First-principles data

| Compound | Symmetry | Case | Functional | Result |
|---|---|---|---|---|
| LiCo2Rh | P4mm, #99 | - | r²SCAN | maximum local magnetic moment 2.24 μ_B; saturation magnetic polarisation J_s 1.12 T; magnitude of the spin polarisation of the Fermi-level density of states 55 %; min(E_non-FM) − E_FM 38 meV per magnetic atom |
| VNiRuGa | F-43m, #216 | - | r²SCAN | number of electrons in occupied 4s states per Ga atom 1.2; Ga 4s-band center vs. E_F (occupied states) -7.89 eV; number of electrons in occupied 4p states per Ga atom 2.6; Ga 4p-band center vs. E_F (occupied states) -3.98 eV |
| 1T-hafnium disulfide | P-3m1, #164 | - | full matrix elements in PBEsol, on HSE06's bands | μ_h from full matrix elements 36 cm2/V·s |
| ordered Cd0.8Zn0.2Se | I-4m2, #119 | - | r²SCAN | E_f -0.77 eV per atom |
| LaRuGa2 | Pnma, #62 | - | r²SCAN | ε_2^inter(3 eV) 18; ε_2^inter(5 eV) 8.9 |
| TiGeSb | P4/nmm, #129 | - | r²SCAN | ε_2^inter(0.5 eV) 18; ε_2^inter(0.75 eV) 18; ε_2^inter(1 eV) 16; ε_2^inter(1.25 eV) 15; ε_2^inter(1.5 eV) 16; ε_2^inter(2 eV) 25 |
| Ca2BiFeS5 | Pnma, #62 | - | r2SCAN+rVV10 | incompressibility 44 GPa |
| YInO3 | Pnma | Hg substituting for In, 1 in 8 | GGA-PBEsol | substitutional energy 4.49 eV |